First-principles data

r2SCAN gives Pt₃CaB (P-6m2, #187) an interband imaginary permittivity ε″ at 0.5 eV of 18, an interband imaginary permittivity ε″ at 0.75 eV of 15, an interband imaginary permittivity ε″ at 1 eV of 61, an interband imaginary permittivity ε″ at 1.25 eV of 38, an interband imaginary permittivity ε″ at 1.5 eV of 32 and an interband imaginary permittivity ε″ at 2 eV of 30. r2SCAN gives Pt₆ScY₂Ca₃ (C2, #5) a mass density of 9.646 g/cm3, an average distance from each atom to its closest neighbor of 2.837 Å, a lattice parameter a of 9.503 Å, a b lattice parameter of 10.54 Å, a unit-cell parameter c of 5.776 Å and a conventional-cell β of 115.7 degrees. r2SCAN predicts that Al₂ScLaO₆ (P4/mmm, #123) (+1.5% shear, axes [100] and [001]) has an effective mass of electrons of 0.80 mₑ. r2SCAN gives VPrGe₃ (P6₃/mmc, #194) a heat of formation of -0.57 eV atom⁻¹. PBEsol predicts that Zr₃PtS₆Se₂ (R-3m, #166) (remark: doubtful: the gap is so narrow that the bands may be crossed or inverted) has a calculated E_gap of 0.06 eV. HSE06 + spin-orbit coupling gives free holes in B2 AlIr a Seebeck coefficient α for a doping density of 1e+18/cm³ at 600 K of -6 μV/K, a Seebeck coefficient α for a doping density of 1e+19/cm³ at 600 K of -6 μV/K, a Seebeck coefficient α for a doping density of 1e+20/cm³ at 600 K of -6 μV/K and a Seebeck coefficient α for a doping density of 1e+21/cm³ at 600 K of -5 μV/K. r2SCAN+rVV10 gives CdAs₂ (P2₁/c, #14) an energy above the ground-state hull of 24 meV/atom, a cohesive energy of 2.59 eV atom⁻¹ and a mass density of 5.37 g/cm3. Experiment gives CdAs2 (tetragonal, I4122) a density of 5.8 g/cm³. r2SCAN predicts that Pb₂O₃ (Pmn2₁, #31) has a heat of formation of -1.01 eV atom⁻¹. In experiments on Pb2O3 (P21/c), the formation enthalpy is -491.7 kJ/mol (298 K). SevenNet-l3i5 (machine-learned potential) predicts that PdInSb (P3m1) (remark: doubtful: it relaxed to a cell whose proportions differ from the given one's by over 8%) has a lowest optical phonon frequency at Γ (imaginary shown as negative) of 88.76 cm^-1. r2SCAN+U shifted to the HSE06 gap gives NiLiO₂ (C2/m, #12) a refractive index at 589 nm at 28° to the c axis of 2.27, a refractive index for 589 nm light polarised at an angle of 50° to the a-axis of 2.64 and a nb(589 nm) of 2.85. HSE06, as a correction to r2SCAN+rVV10 predicts that CuAgLiCs₃TeS₂(10-2) surface (P2₁/m, #11) (remark: about 0.9 eV less on a face of like energy; a learned potential puts a cut that couldn't be used 0.07 J/m² lower; the crystal distorts in a learned potential) has a surface HSE06 ionization potential of 2.45 eV and a HSE06 electron affinity of the most stable surface of 0.60 eV. r2SCAN predicts that RbNbO₅AsCl (P4/nmm, #129) has an effective mass of electrons of 3.40 mₑ. r2SCAN+rVV10 predicts that Si₀.₇Al₀.₁₃Zr₀.₀₉Y₀.₀₈O₀.₉₉N₀.₆₁ glass (remark: a learned potential made the glass) has a cv (harmonic, 100 K) of 0.200 J/(g K), a cv (harmonic, 150 K) of 0.334 J/(g K), a cv (harmonic, 200 K) of 0.451 J/(g K), a cv (harmonic, 250 K) of 0.549 J/(g K), a cv (harmonic, 300 K) of 0.630 J/(g K) and a cv (harmonic, 400 K) of 0.749 J/(g K). r2SCAN predicts that Sc₂Mg₃O₆ (R3m, #160) has a heat of formation of -3.25 eV atom⁻¹. r2SCAN with HSE06 band edges predicts that the Hᵢ defect in α-SrCN₂ (Pnma, #62) (growth conditions giving the lowest defect formation energy) has a defect formation energy at the valence band maximum (q = +1) of -0.56 eV, a defect formation energy at the valence band maximum (q = 0) of 2.76 eV and a defect formation energy at the valence band maximum (q = -1) of 4.82 eV. r2SCAN predicts that Au₂CuLa₂ (C2/m, #12) has a C46 of -0.9 GPa.